DFT results

| compound | symmetry | functional | isochoric heat capacity CV at T = 50 K [J/(mol K)] | isochoric heat capacity CV at T = 100 K [J/(mol K)] | isochoric heat capacity CV at T = 200 K [J/(mol K)] | isochoric heat capacity CV at T = 298 K [J/(mol K)] | isochoric heat capacity CV at T = 600 K [J/(mol K)] | isochoric heat capacity CV at T = 1000 K [J/(mol K)] |
|---|---|---|---|---|---|---|---|---|
| Al4CO4 | No. 36 | DFT (r2SCAN) | 8.1 | 37.8 | 98.1 | 141.3 | 196.2 | 213.3 |
| TiW | No. 11 | DFT (r2SCAN) | 12.0 | 30.6 | 43.6 | 46.8 | 49.2 | 49.6 |
| VF3·3H2O | R3m | r²SCAN+U+rVV10 | 31 | 73 | 135 | 174 | 233 | 265 |
| Pd2Ga2Al | No. 164 | DFT (r2SCAN) | 38.0 | 81.5 | 110.0 | 117.5 | 123.0 | 124.0 |